Simulation summary

LaAg3Al [I4mm] by r2SCAN meta-GGA => absorption of a small sphere in water (400 to 700 nm) 33 μm²/μm³, absorption of a small sphere in water (700 to 1350 nm) 4.5 μm²/μm³
BaZn3V2O8(OH)2 [R-3m], Si_V center by HSE06 hybrid DFT (remark: further charges may be stable; By its imaginary polar vibration the perfect crystal would distort at 0 K, and these numbers are for the undistorted form) => transition level above valence band (+1/0) 0.65 eV, transition level below conduction band (+1/0) 4.01 eV, transition level above valence band (0/-1) 0.81 eV, transition level below conduction band (0/-1) 3.85 eV
V2Cr4Ge3C3 [C2/c] by r2SCAN meta-GGA => states at the Fermi level 0.74 per eV per atom
CdZn3Se4 [Amm2], at 300 K by r2SCAN+rVV10 => lattice thermal conductivity 6.8 W/(m K), isotopically pure lattice thermal conductivity 7.0 W/(m K), lattice thermal conductivity in 100 nm grains 3.8 W/(m K), lattice thermal diffusivity 4.1 mm²/s, isochoric heat capacity 1.65 MJ/(m³ K), heat capacity weighted anharmonic linewidth percent of frequency 1.5
ScAlB4 [Cmmm], spin-orbit: if heavy by phonons alone in r2SCAN, at 300 K => phonon-limited resistivity at 300 K 12.42 μΩ cm, mean free path of electrons at 300 K in r2SCAN, with any correction for spin-orbit coupling 17.4 nm
Be2MnTe3 [Imm2], temperature: 300 by Boltzmann equation in r2SCAN+rVV10 => mean width of the phonons, as a share of their frequency, at 300 K by the Boltzmann equation in r2SCAN 0.64 %, share of the lattice thermal conductivity that is tunnelling between modes at 300 K by the Boltzmann equation in r2SCAN 0.51 %
KLiPbO2 [C2/m] by r2SCAN+rVV10 => nearest neighbours (Li–O) 1.90 Å, nearest neighbours (Pb–O) 2.14 Å, nearest neighbours (K–O) 2.72 Å
FeP3N6 [Pna21] by r2SCAN+rVV10 => computed band gap 0.82 eV
BaSrCl4 [R-3m] by r2SCAN+rVV10 => field gradient Vzz (Ba) -0.32 ×10²¹ V/m², field gradient's asymmetry (Ba) 0.00, quadrupole coupling size (Ba) 1.84 MHz, highest NQR line (Ba) 0.918 MHz, field gradient Vzz (Sr) -0.42 ×10²¹ V/m², field gradient's asymmetry (Sr) 0.00
KBrF4 [I4/mcm] by GW (G₀W₀@r2SCAN) => computed band gap 7.69 eV
Yb(HF)(BF4)2F [P21/m] by r2SCAN meta-GGA => electrons per atom (filled shells, Yb 5d) 0.9, band centre from the valence band top (filled shells, Yb 5d) -3.79 eV, electrons per atom (filled shells, Yb 4f) 13, band centre from the valence band top (filled shells, Yb 4f) -1.12 eV, electrons per atom (filled shells, B 2p) 0.8, band centre from the valence band top (filled shells, B 2p) -5.46 eV
Mg6SnSiNF [F-43m], -2.4% uniaxial strain along [111] by r2SCAN meta-GGA => lattice constant a 8.652 Å, density 3.341 g/cm³, mean distance to the nearest neighbour 2.285 Å, shortest distance from Mg to its first shell of neighbours 2.080 Å, longest distance from Mg to its first shell of neighbours 2.254 Å, mean transverse strain 0.569 %
In2AlAs2P [Cm] by DFT (PBEsol) (remark: doubtful) => mean electronic relative permittivity 11.83, mean lattice thermal conductivity at 300 K 17.02 W/(m K), mean lattice thermal conductivity at 300 K with a single isotope of each element 17.05 W/(m K), long-wavelength refractive index (mean over directions) 3.439
V5Ge3 [I4/mcm] by revTPSS => net moment 0.00 μB/atom
CaLaPt4Sn2 [P-6m2] by r2SCAN meta-GGA => field gradient Vzz (Ca) -1.51 ×10²¹ V/m², field gradient's asymmetry (Ca) 0.00, quadrupole coupling size (Ca) 1.49 MHz, highest NQR line (Ca) 0.319 MHz, field gradient Vzz (La) -8.25 ×10²¹ V/m², field gradient's asymmetry (La) 0.00
amorphous HfZrAlSiOx (Hf:Zr:Al:Si = 68:17:10:5) by r2SCAN+rVV10 (remark: a learned potential made the glass) => density 8.12 g/cm³
LaMgNi2Ga2 [P-3m1], at 6 GPa by PET-OMat-S (machine-learned potential) (remark: without LO-TO splitting) => top optical phonon 318 cm-1
SrCaGe4 [Immm] by r2SCAN meta-GGA => interband ε2 (0.5 eV) 39, interband ε2 (0.75 eV) 29, interband ε2 (1 eV) 22, interband ε2 (1.25 eV) 12, interband ε2 (1.5 eV) 9.7, interband ε2 (2 eV) 9.5
(10-10)-oriented Zr5ZnSb3 surface [P63/mcm] by r2SCAN meta-GGA => surface energy 1.23 J/m2
BaZn2O3 [Immm] by r2SCAN meta-GGA => highest phonon frequency 607 cm-1, highest longitudinal phonon frequency at gamma 607 cm-1, mean phonon frequency 254 cm-1, Debye temperature of the mean phonon frequency 487 K, widest phonon gap 20 cm-1, zero point energy 47.2 meV/atom
BaMgAu4Zn2 [R-3m] by r2SCAN meta-GGA => states at the Fermi level per eV per atom of its element (Ba 5d) 0.64, states at the Fermi level per eV per atom of its element (Au 5d) 0.058, states at the Fermi level per eV per atom of its element (Zn 3d) 0.005
BaErAgTe3 [Cmcm] by r2SCAN+rVV10 shifted to the HSE06 gap (remark: 4f levels left out) => computed onset above band gap 0.43 eV, onset of direct absorption at 10 per μm 2.99 eV, direct absorption at 589 nm 1.4 per μm, efficiency of an ideal solar cell 0.5 μm thick by direct absorption 17.0 %
Co2PdGa3 [P4/mmm] by r2SCAN meta-GGA => resistivity times mean free path along worst axis 16.5 ×10⁻¹⁶ Ω m², spin polarisation of current 49 %
Tl2SrI8 [C2/m] by r2SCAN+rVV10 => field gradient Vzz (Tl) -11.6 ×10²¹ V/m², field gradient's asymmetry (Tl) 0.40, field gradient Vzz (Sr) -0.76 ×10²¹ V/m², field gradient's asymmetry (Sr) 0.77, quadrupole coupling size (Sr) 5.62 MHz, highest NQR line (Sr) 0.891 MHz
Sr4O3 [I-43m] by r2SCAN meta-GGA => computed least direct gap 0.43 eV
ZrPt5Zn4 [P4/mmm] by r2SCAN meta-GGA => computed band gap 0.00 eV
Ba4SnF10 [I4/m] by r2SCAN meta-GGA => shear modulus 24.0 GPa, Young's modulus 63.9 GPa, Poisson ratio 0.33, density 4.98 g/cm³, hydrostatic bulk modulus 64.0 GPa, universal anisotropy index 0.02
SnGe3Se4 [R-3m] by r2SCAN meta-GGA => energy of formation -0.20 eV/atom
ZnIn2Te4(100) (I-4) on a SiSe2(010) (Ibam) substrate by r2SCAN+rVV10 => work of separation 0.15 J/m², shortest distance across 3.69 Å, interface dipole -0.13 eV
Hf8C3N3S2 [P-3m1], neutral C vacancy (site 2 of 2), 48-atom cell by HSE06 hybrid DFT => density of states within about 0.4 eV of the Fermi level 0.226 states/eV per atom
EuSb2O4Cl [P4/mmm] by r2SCAN meta-GGA => sizes of spin moments (with spin-orbit coupling, Eu) 5.96 μB
Nb4SiC2 [Cmcm] by r2SCAN meta-GGA (remark: metallic, and in good metals electrons carry most of the heat) => bulk over shear modulus 2.00, longitudinal sound speed 7.36 km/s, transverse sound speed 4.03 km/s, mean sound speed 4.50 km/s, Debye temperature 560 K, minimum lattice thermal conductivity 1.5 W/(m K)